Formula, Symmetry, Method, Remark, Result
GaO₆Ti₃, P1̄, r2SCAN+U, -, magnetic moment 0.00 μB/formula unit
CsPt3PbBi2, R-3m, r²SCAN, the magnetic order is undecided, magnetic moment per formula unit 0.6 μB
FLi₃O₂Pd, Pmmm, r²SCAN, -, total magnetic moment 0.00 μB per formula unit
F₇LaRu, P1̄, r2SCAN+rVV10, the magnetic order is undecided, magnetic moment per formula unit 0.00 μB
In₂S₄Sc, Imma, r²SCAN, -, magnetic moment per formula unit 0.00 μB
Mn₃MoRu₂, P4/mmm, TM, doubtful; another spin order may be lower, total spin moment per formula unit 7.42 μB
FeMn₅, Cmmm, r²SCAN, "doubtful: the run may have ended in a false, metastable or unconverged electronic or spin state; other calculations of this phase find no net moment", total spin moment per formula unit 7.79 μB
rock-salt ClNa, Fm3̄m, r²SCAN, -, total magnetic moment per formula unit 0.00 μB
FeZn, P4/mmm, MS-PBEl, -, magnetic moment 2.37 μB/formula unit
FeCo3, Pm-3m, r²SCAN, -, magnetic moment per formula unit 8.16 μB
EuNb8O14, Pbam, r²SCAN, -, magnetic moment per formula unit 6.93 μB
UOTe, P4/nmm, HSE, -, total magnetic moment 2.01 μB per formula unit
GePbV, P3₁12, PBEsol+SOC, -, total spin moment 0.39 μB per formula unit
MnPtCoNi5, Pmmm, GGA-PBEsol, another spin order may be lower, magnetic moment 7.76 μB/formula unit
Ir₂O₁₀W₂Zn, P4₂/mnm, B3LYP, -, total magnetic moment 0.00 μB/formula unit
CuLi₃, Pm3̄m, r²SCAN, -, magnetic moment 0.00 μB/formula unit
TiAu2, I4/mmm, HISS, other calculations of this phase find no net moment, total magnetic moment 1.03 μB per formula unit
BBi₅O₂₁Si₅Ti, P1, B3LYP, -, net magnetic moment 0.00 μB per formula unit
Cs₂O₃Pb₂, Pnna, HSE, -, total magnetic moment 0.00 μB/formula unit
AsGa₃S₃, Amm2, r²SCAN, -, magnetic moment per formula unit 0.00 μB
Ga₂MnSi, Fm3̄m, GGA-PBEsol, not the ground state, total magnetic moment 3.30 μB per formula unit
Co₃FeNi₂, Cmmm, GGA-PBEsol, -, net magnetic moment 8.63 μB per formula unit
La3CrAs5, P63/mcm, r2SCAN+rVV10, -, magnetic moment 0.00 μB per formula unit
Cu₃PdSbSe₅, P2₁/m, HSE06+D3, -, net moment 0.00 μB/formula unit
GaCrNbO6, P42nm, r²SCAN, -, magnetic moment per formula unit 2.00 μB
Fe6GaSi, R-3m, r²SCAN, -, total spin moment 14.28 μB/formula unit
Bi₂Zr, Pnma, r2SCAN+rVV10, -, magnetic moment 0.00 μB per formula unit
Ta8Fe, R-3, r²SCAN, -, magnetic moment 0.00 μB/formula unit
LiGeF3, R3m, r2SCAN+rVV10, -, net moment per formula unit 0.00 μB
N₂TiW, P4/mmm, r²SCAN, -, magnetic moment 0.00 μB/formula unit
CuMgCrTe3, R3m, r2SCAN+rVV10, the magnetic order is undecided, magnetic moment 3.11 μB per formula unit
Li3VS4, P-43m, r2SCAN+rVV10, -, magnetic moment per formula unit 0.00 μB